DFT results

r²SCAN run on BeCd2ZnS4 (space group R3m), +1.2% uniaxial strain along [11-20] finished: theoretical band gap = 2.01 eV
r²SCAN+rVV10 with HSE06 band edges run on rhombohedral ordered In0.5Al0.5Sb (space group R3m, #160), Mg at the Al position, at the chemical potential limit most favorable to the defect finished: formation energy with Fermi level in mid gap = -0.04 eV
HSE06+SOC run on cubic sodium antimonide, valence-band holes finished: highest power factor over relaxation time (300 K) = 9.2 ×10¹⁰ W/(m K² s), highest power factor over relaxation time (600 K) = 32 ×10¹⁰ W/(m K² s), highest power factor over relaxation time (900 K) = 58 ×10¹⁰ W/(m K² s)
GGA-PBEsol run on tetragonal Al1 Co4 Ti5 (space group P4/mmm, #123) finished: bulk modulus = 158 GPa
r²SCAN run on Y2Cu3AuGe4 (space group P-4m2) finished: theoretical band gap = 0.00 eV
r²SCAN run on α-LiSiON finished: bulk modulus = 112 GPa
r²SCAN run on trigonal Ba1 O6 Sb1 Ta1 (space group P-31c, #163), 600 K finished: median speed (heat carriers along the worst direction) = 1.6 km/s, median lifetime (heat carriers along the worst direction) = 5.4 ps
r²SCAN+rVV10 run on rhombohedral Co1 I12 Tb7 (space group R-3, #148), 600 K finished: lattice thermal conductivity (a) = 0.37 W/(m K), lattice thermal conductivity (b) = 0.37 W/(m K), lattice thermal conductivity (c) = 0.39 W/(m K)
HSE06+BSE run on NaMgBN2 (space group I-4m2), -2.25% uniaxial strain along [001] finished: binding energy of the lowest direct exciton = 1.173 eV, energy of the lowest bright exciton = 3.382 eV, refractive index at 589 nm with excitons = 1.896
Stillinger-Weber (force field) run on rhombohedral ordered CdS0.25Se0.75 (space group R3m, #160), +2% (0001) biaxial strain, out-of-plane dimension fixed finished: lowest optical phonon at the zone centre (negative if imaginary) = 51.01 cm⁻¹
r²SCAN+rVV10 run on monoclinic osmium diselenide (OsSe2) (space group C2/m, #12) finished: electron mass (at 21° from [10−1]) = 0.75 m_e, electron mass (along b) = 0.79 m_e, electron mass (at 20° from [101]) = 5.1 m_e
r²SCAN+rVV10 run on monoclinic As2 S4 Sr1 (space group Cc, #9) finished: nearest neighbours (As–S) = 2.21 Å, nearest neighbours (Sr–S) = 2.97 Å
r²SCAN+rVV10 run on monoclinic Hf1 Mo1 Se6 Ta1 (space group Pm, #6) finished: largest atomic moment = 0.53 μB, magnetisation = 0.00 T, size of the spin polarisation at Fermi level = 0.00 %, lead of parallel spins over the best other order = -29 meV per magnetic atom
PET-OMat-S (machine-learned potential) run on monoclinic Ca4 Se3 Sn2 Te3 (space group C2/m, #12) finished: shear modulus (Hill average) = 24.41 GPa, Young's modulus (Hill average) = 61.13 GPa, highest zone-centre vibration of the computed cell = 228.1 cm⁻¹, energy of mixing from Ca2SnTe3 and Ca2SnSe3 in the P-3m1 structure = 24.68 meV/atom, Poisson's ratio (Hill average) = 0.252, longitudinal speed of sound in a polycrystal = 3.974 km/s
GGA-PBEsol run on monoclinic Cd2 Pb1 Se1 Te2 (space group Cm, #8), uniaxial strain ∥ [010]: +0.75% finished: energy relative to the unstrained cell = 0.179 meV/atom, uniaxial stress, positive in tension = 0.218 GPa
HSEsol run on hexagonal Ag1 Ge1 Yb1 (space group P-62m, #189) finished: magnetic moment = 0.00 μB per atom